Computed values

orthorhombic Mg5Rh6Cu (Immm)
functional: r2SCAN meta-GGA
unit cell volume (24 atoms): 344.8 Å³

tetragonal LiTi2Fe2Rh4Sn3 (I4/mmm)
functional: r2SCAN meta-GGA
unit cell volume (24 atoms): 356.2 Å³

Cd2HgSe3 (I-4m2)
functional: Stillinger-Weber (force field)
unit cell volume: 334.0 Å³
number of formula units Z: 2

KScZr2O6 (Amm2)
functional: SevenNet-0+D3(BJ) (machine-learned potential)
unit cell volume: 286.7 Å³
number of formula units Z: 2

tetragonal YMnNiGe2 (I-4m2)
functional: DFT (PBEsol)
unit cell volume (10 atoms): 161.6 Å³

tetragonal Mn3Sn (I4/mmm)
functional: CHGNet 0.3.0 (machine-learned potential)
unit cell volume: 120.8 Å³
number of atoms in the cell: 8
volume per atom: 15.10 Å³

monoclinic KBi(CO3)2 (P21)
functional: rev-vdW-DF2
unit cell volume (20 atoms): 267.4 Å³

SnGeO2 (P4/nmm)
functional: DFT-LDA
unit cell volume (8 atoms): 117.3 Å³

monoclinic SbS2 (C2/m)
functional: r2SCAN+rVV10
unit cell volume: 574.6 Å³
number of atoms in the cell: 24
volume per atom: 23.94 Å³

monoclinic SrSn5Te6 (C2/m)
functional: DFT (PBEsol)
unit cell volume (Z = 2): 772.6 Å³

hexagonal Ti2CS (P63/mmc)
functional: r2SCAN+rVV10
unit cell volume: 99.04 Å³
number of atoms in the cell: 8

trigonal In3Ga2AlN6 (P3m1)
functional: GFN1-xTB (tight binding)
unit cell volume: 178.8 Å³
number of formula units Z: 1
volume per atom: 14.90 Å³

tetragonal Mg3Sn3Zn2O8 (P4mm)
functional: r2SCAN meta-GGA
unit cell volume: 204.9 Å³
number of formula units Z: 1

orthorhombic KPdF4 (Cmcm)
functional: r2SCAN meta-GGA
unit cell volume: 383.3 Å³
number of formula units Z: 4

cubic MnMg (Pm-3m)
functional: PET-OMat-S (machine-learned potential)
remark: not the ground state
unit cell volume: 33.95 Å³
number of formula units Z: 1

BiSbS3 (Cm)
functional: PET-MAD-S 1.6+D3(BJ) (machine-learned potential)
unit cell volume (30 atoms): 751.0 Å³
volume per atom: 25.04 Å³

triclinic ordered Hg0.25Mg0.625Zn0.125S0.5Se0.5 (P1)
functional: PET-OMat-S+D3(BJ) (machine-learned potential)
unit cell volume (16 atoms): 390.7 Å³

LiV(PO4)F (P-1)
functional: HSE06+D3
unit cell volume (Z = 2): 169.6 Å³

NiSi2 (Fm-3m)
functional: DFT (PBEsol)
unit cell volume: 157.5 Å³
number of formula units Z: 4

trigonal W2TiCuAl8 (P312)
functional: r2SCAN meta-GGA
unit cell volume: 180.6 Å³
number of atoms in the cell: 12

orthorhombic Nb2WMo4 (Fmm2)
functional: r2SCAN meta-GGA
unit cell volume (Z = 4): 455.1 Å³
volume per atom: 16.25 Å³

orthorhombic Rb3AlAs2 (Ibam)
functional: r2SCAN+rVV10
unit cell volume: 805.4 Å³
number of formula units Z: 4

monoclinic Na2ZnSiSe4 (C2)
functional: r2SCAN meta-GGA
unit cell volume (Z = 2): 392.5 Å³
volume per atom: 24.53 Å³

monoclinic CaMgCu4Si2Se6Te2 (Cm)
functional: HSE06 hybrid DFT
unit cell volume (32 atoms): 772.6 Å³